According to r2SCAN with HSE06 band edges, N on O's site in Sr3Sc2O6 in I4/mmm (site 4e at 0 0 0.3) (remark: further charges may be stable) has a zero phonon line (electron capture at charge 0) of 2.45 eV, a relaxation energy (electron capture at charge 0) of 1.12 eV, a mean phonon energy (electron capture at charge 0) of 46 meV, a lower bound on the Huang Rhys factor (electron capture at charge 0) of 24.2, a classical barrier to nonradiative capture (electron capture at charge 0) of 0.39 eV and an emission peak if radiative (electron capture at charge 0) of 1.32 eV.